{"formula": "triclinic PtZrIrS5", "sg": "P-1, No. 2", "xc": "r²SCAN+rVV10", "net magnetization [Bohr magnetons per atom]": 0.00}
{"formula": "Rh3Cu2In", "sg": "P4/mmm", "xc": "PBEsol", "B0 [GPa]": 201}
{"formula": "rhombohedral Pb4ZrSb3O13", "sg": "R3m, No. 160", "xc": "r²SCAN", "first-neighbor distance r(Sb–O) [Å]": 1.98, "first-neighbor distance r(Zr–O) [Å]": 2.09, "first-neighbor distance r(Pb–O) [Å]": 2.33}
{"formula": "Nb", "sg": "Cccm", "case": "(001) surface, 21.6 Å film", "xc": "HSE06", "density of states within about 0.2 eV of the Fermi energy [states/eV per atom]": 0.909}
{"formula": "hexagonal Ti4ZnInN2", "sg": "P-6m2, No. 187", "xc": "SOGGA", "formation energy from the elements [eV per atom]": -1.20}
{"formula": "AlTaO4", "sg": "P21/c", "xc": "r²SCAN", "magnitude of the Ta quadrupole coupling constant [MHz]": 2139, "highest ν_NQR(Ta) [MHz]": 454}
{"formula": "GdGaO3", "sg": "Pnma", "case": "neutral Ga vacancy", "xc": "r²SCAN", "vacancy-induced change in total magnetic moment [μ_B]": 1}
{"formula": "cubic Fr2CsAgF6", "sg": "Fm-3m, No. 225", "xc": "PET-MAD-S 1.6 (machine-learned potential)", "lowest optical phonon frequency at Γ (imaginary shown as negative) [1/cm]": -77.01}